Calculated properties

r²SCAN run on Ti₂TaRh₃ (P4/mmm) finished: reflectance trough wavelength = 460 nm, dip reflectance = 51 %
r²SCAN run on Dy₃Sc₂S₇ (C2/m) finished: reflectance trough wavelength = 690 nm, dip reflectance = 14 %
r²SCAN run on Sr₆Zn₅Ga (Cmmm) finished: reflectance trough wavelength = 740 nm, dip reflectance = 59 %
r²SCAN run on Ba₃Ag₂In (Cmmm) finished: reflectance trough wavelength = 570 nm, dip reflectance = 35 %
r2SCAN+rVV10 run on CuHfSnS₃ (Pmma) finished: reflectance trough wavelength = 610 nm, dip reflectance = 30 %
r2SCAN+rVV10 run on K6PtAs2 (R-3m) finished: reflectance trough wavelength = 660 nm, dip reflectance = 22 %
r²SCAN run on MgIrZnSi (P3̄m1) finished: reflectance trough wavelength = 460 nm, dip reflectance = 42 %
r²SCAN run on Hf₃Cu₂Al₄ (C2/m) finished: reflectance trough wavelength = 410 nm, dip reflectance = 44 %
r²SCAN run on Sr3Zn2In3 (Cmcm) finished: reflectance trough wavelength = 460 nm, dip reflectance = 50 %
r²SCAN run on Zn2Ga3Al (P21/m) finished: reflectance trough wavelength = 720 nm, dip reflectance = 71 %
r²SCAN run on Fe₃Co₄Ir (P4/mmm) finished: reflectance trough wavelength = 440 nm, dip reflectance = 52 %
r2SCAN+rVV10 run on Ag2MgGaTe4 (I-4) finished: reflectance trough wavelength = 430 nm, dip reflectance = 21 %
r²SCAN run on Nb₃Ru₄Cu (I4/mmm) finished: reflectance trough wavelength = 460 nm, dip reflectance = 59 %
r²SCAN run on Ca2Pd6SiB (R-3m) finished: reflectance trough wavelength = 700 nm, dip reflectance = 45 %
r²SCAN run on La₂NiGa₆ (Fm3̄m) finished: reflectance trough wavelength = 600 nm, dip reflectance = 57 %
r²SCAN run on Nb₂InB (P6₃/mmc) finished: reflectance trough wavelength = 520 nm, dip reflectance = 44 %
r²SCAN run on CaHgSn (P63/mmc) finished: reflectance trough wavelength = 420 nm, dip reflectance = 46 %
r²SCAN run on Sc₈PSe₃S₄ (R3̄m) finished: reflectance trough wavelength = 470 nm, dip reflectance = 11 %
r²SCAN run on CaLaPt₂Ga₂ (P3̄m1) finished: reflectance trough wavelength = 420 nm, dip reflectance = 35 %
r²SCAN run on CrMnCoGe (F4̄3m) finished: reflectance trough wavelength = 450 nm, dip reflectance = 46 %
r²SCAN run on Sc3GeC (Pm-3m) finished: reflectance trough wavelength = 410 nm, dip reflectance = 39 %
r²SCAN run on BaMgAgZn₂ (Imm2) finished: reflectance trough wavelength = 520 nm, dip reflectance = 54 %
r²SCAN run on Ba₂LaIr (R3m) finished: reflectance trough wavelength = 430 nm, dip reflectance = 33 %
r²SCAN run on LaCuAlGe₂ (I4̄m2) finished: reflectance trough wavelength = 420 nm, dip reflectance = 50 %
r²SCAN run on Mg₃Ni₄P₄ (Immm) finished: reflectance trough wavelength = 400 nm, dip reflectance = 37 %
r²SCAN run on Ca₂PdSi₂ (P4/mbm) finished: reflectance trough wavelength = 520 nm, dip reflectance = 46 %
r²SCAN run on Ba₂RhCuGa₆ (R3̄m) finished: reflectance trough wavelength = 690 nm, dip reflectance = 54 %
r²SCAN run on PtAsS (Pca2₁) finished: reflectance trough wavelength = 670 nm, dip reflectance = 31 %
r²SCAN run on Sr₂PdZnAl₆ (R3̄) finished: reflectance trough wavelength = 500 nm, dip reflectance = 58 %
r²SCAN run on Sr₂Au₃Sn₆ (P6̄2m) finished: reflectance trough wavelength = 520 nm, dip reflectance = 55 %
r²SCAN run on Ca₄Ag₃In (R3̄m) finished: reflectance trough wavelength = 530 nm, dip reflectance = 38 %
r2SCAN+rVV10 run on La₃PTe₂ (C2/c) finished: reflectance trough wavelength = 730 nm, dip reflectance = 9 %